| compound | space group | method | computed blueshift of the absorption onset from the bandgap [eV] | photon energy at which the direct absorption coefficient reaches 10 μm⁻¹ [eV] | direct optical absorption coefficient α at λ = 589 nm [per μm] | ideal PCE at 0.5 μm absorber thickness (direct transitions only) [%] |
|---|---|---|---|---|---|---|
| LaAg5Te4 | Immm | r2SCAN+rVV10 shifted to the HSE06 gap | 0.06 | 1.98 | 12 | 19.7 |